Simulation summary

beta-molybdenum monoboride by PBEsol → volume of the unit cell 81.46 Å³, number of atoms in the cell 8
double perovskite barium indium niobate by r2SCAN → volume of the unit cell (Z = 4) 573.6 Å³
Al5As2Sb3 (space group R3m) by PET-OMAD-S (machine-learned potential) → volume of the unit cell (hexagonal axes) 797.0 Å³, number of formula units Z 3, volume per atom 26.57 Å³
monoclinic Cs₂K₅GaAs₂ (space group #12) by r2SCAN → volume of the unit cell 2304 Å³, number of atoms in the cell 40
monoclinic In₅GaAs₂Sb₄ (space group #5) by r²SCAN+rVV10 → volume of the unit cell 751.5 Å³, number of atoms in the cell 24
hexagonal Y₃CoAl₃Sn₂ (space group #189) by optB88-vdW → volume of the unit cell 193.2 Å³, number of formula units Z 1, volume per atom 21.47 Å³
double perovskite Ba₂InSbO₆ by PBEsol → volume of the unit cell (Z = 4) 565.3 Å³
PbLaLuS4 (space group Pnma) by PBEsol → volume of the unit cell 668.9 Å³, number of atoms in the cell 28, volume per atom 23.89 Å³
ZrPt2S2Se4 (space group Cm) by HSE06+D3 → volume of the unit cell (18 atoms) 394.8 Å³, volume per atom 21.93 Å³
orthorhombic HfSe₅ (space group #63) by BEEF-vdW → volume of the unit cell 682.3 Å³, number of formula units Z 4, volume per atom 28.43 Å³
hexagonal Sr₄PdSe₃ (space group #187) by r²SCAN+rVV10 → volume of the unit cell 481.8 Å³, number of formula units Z 2
rhombohedral Y₃AlN₄ (space group #166) by r2SCAN → volume of the unit cell (hexagonal axes, 24 atoms) 313.1 Å³
tetragonal TiHfCN (space group #123) by LDA → volume of the unit cell 42.16 Å³, number of atoms in the cell 4, volume per atom 10.54 Å³
monoclinic C₆H₄N₂Se (space group #14) by rVV10 → volume of the unit cell (Z = 4) 615.2 Å³
hexagonal LiLaSi (space group #194) by r2SCAN → volume of the unit cell (6 atoms) 140.2 Å³, volume per atom 23.37 Å³
trigonal InGaN₂ (space group #156) by r2SCAN → volume of the unit cell 54.05 Å³, number of formula units Z 1